intermetallic Hf2Ta2Al3 (P6/mmm) / r2SCAN / unit-cell volume: 124.0 Å³ / number of formula units Z: 1
Pa2OsSe (protactinium osmium selenide) (R-3m) / r2SCAN / conventional cell volume (hexagonal axes, Z = 3): 288.2 Å³ / volume per atom: 24.02 Å³
CuPtSn8 (C222) / r2SCAN / conventional cell volume: 479.6 Å³ / number of formula units Z: 2
BaGe2Sb2 (C2/m) / SevenNet-0 (machine-learned potential) / cell volume (Z = 2): 317.3 Å³
ZnCu2Sr2O2Se2 (I4/mmm) / GAM / conventional cell volume (Z = 2): 330.9 Å³
CoNiSi (F-43m) / LDA (remark: doubtful) / unit-cell volume (Z = 4): 144.1 Å³
K3CdPu2O9 (potassium cadmium plutonium oxide) (Cm) / r2SCAN+U / unit cell volume: 454.2 Å³ / number of formula units Z: 2
intermetallic Sc3Ir4Zn (Im-3m) / r2SCAN / unit cell volume (Z = 2): 251.4 Å³
Rb3WS4 (rubidium tungsten sulfide) (I-43m) / LDA / volume of the conventional unit cell: 462.1 Å³ / number of formula units Z: 2
Zr8C2O (C2/m) / r2SCAN+rVV10 / conventional cell volume (Z = 2): 396.2 Å³
Au2ZnSnSe4 (gold zinc tin selenide) (Ama2) / PBEsol / unit cell volume: 822.6 Å³ / number of atoms in the cell: 32
InN (indium mononitride) (R3m) / r2SCAN / cell volume V (hexagonal axes): 469.7 Å³ / number of atoms in the cell: 30 / volume per atom: 15.66 Å³
WMnFeGa (P-42m) / AM05 / cell volume: 194.5 Å³ / number of atoms in the cell: 16
Fe2Nb2Sc2SiGe3 (Cm) / HSE06 / cell volume: 313.2 Å³ / number of formula units Z: 2
intermetallic Ti2Ta5 (R-3m) / EAM (force field) / unit cell volume (hexagonal axes): 375.7 Å³ / number of atoms in the cell: 21
BaGdCo2O5 (barium gadolinium cobalt oxide) (P4/mmm) / r2SCAN+U / cell volume (Z = 1): 115.0 Å³ / volume per atom: 12.78 Å³
MnCl (manganese(I) chloride) (R-3m) / r2SCAN+U+rVV10 / cell volume V (hexagonal axes): 259.4 Å³ / number of atoms in the cell: 12 / volume per atom: 21.62 Å³
CsZr4N5 (cesium zirconium nitride) (R-3m) / r2SCAN+rVV10 / volume of the unit cell (hexagonal axes, 60 atoms): 842.4 Å³
CuI5Br4 (I-4) / r2SCAN+rVV10 / cell volume V: 752.2 Å³ / number of atoms in the cell: 20
GeTcO4 (I4_1md) / HSE06 / cell volume V: 243.6 Å³ / number of formula units Z: 4
ReNbS2Se2 (P3m1) / PBE+D3(BJ) / unit cell volume (Z = 1): 113.8 Å³ / volume per atom: 18.96 Å³
TiVO4 (titanium vanadium oxide) (Imm2) / CHGNet 0.3.0 (machine-learned potential) / unit cell volume: 139.9 Å³ / number of atoms in the cell: 12
CuIn4AlTe8 (copper indium aluminum telluride) (P-42m) / LDA / unit cell volume: 440.9 Å³ / number of formula units Z: 1 / volume per atom: 31.49 Å³
Mg3Zn3GeSe8 (C2/m) / r2SCAN / unit cell volume: 623.1 Å³ / number of formula units Z: 2 / volume per atom: 20.77 Å³
K2NaLiTeSe (I212121) / LDA / unit cell volume: 662.0 Å³ / number of atoms in the cell: 24 / volume per atom: 27.58 Å³
intermetallic Dy3Hg2ZnSn2 (Cmcm) / r2SCAN / volume of the unit cell: 769.9 Å³ / number of formula units Z: 4 / volume per atom: 24.06 Å³
intermetallic Ce2Pd2In (P4/mbm) / r2SCAN / volume of the conventional unit cell: 235.7 Å³ / number of formula units Z: 2
beta-zirconium nitride bromide / PBE+D3(BJ) / unit cell volume (hexagonal axes, 18 atoms): 334.0 Å³
intermetallic MgZr (P4/nmm) / r2SCAN / unit cell volume: 91.96 Å³ / number of formula units Z: 2
Cu3Ga4Se8 (copper gallium selenide) (P1) / r2SCAN+rVV10 / volume of the unit cell (15 atoms): 332.9 Å³
BaLaCu4O8 (barium lanthanum copper oxide) (Cmmm) / r2SCAN / conventional cell volume: 401.2 Å³ / number of formula units Z: 2
Ba3SbBr3 (Pm-3m) / r2SCAN+rVV10 / cell volume (7 atoms): 306.4 Å³ / volume per atom: 43.77 Å³